Simulation summary

## cubic GaNiNb (space group F-43m, No. 216)
LDA results
volume of the unit cell (12 atoms): 178.6 Å³

## monoclinic In2CdMg2SiO8 (space group Cm, No. 8)
SevenNet-0 (machine-learned potential) results
unit-cell volume (Z = 2): 348.1 Å³

## monoclinic InNiBaF7 (space group C2/c, No. 15)
PBE+U results
cell volume (Z = 4): 582.4 Å³

## orthorhombic NiCN2 (space group Pnnm, No. 58)
r2SCAN results
cell volume V: 76.16 Å³
number of formula units Z: 2

## orthorhombic OsN2 (space group Pnnm, No. 58)
HSEsol results
unit cell volume (Z = 2): 52.46 Å³
volume per atom: 8.743 Å³

## KAgC2N2 (space group C2/m)
r2SCAN results
unit-cell volume: 280.2 Å³
number of atoms in the cell: 12

## monoclinic AlAgLa3 (space group C2/m, No. 12)
r2SCAN results
cell volume V (Z = 4): 586.4 Å³

## orthorhombic AlZr3N (space group Cmcm, No. 63)
r2SCAN+rVV10 results
cell volume: 347.7 Å³
number of atoms in the cell: 20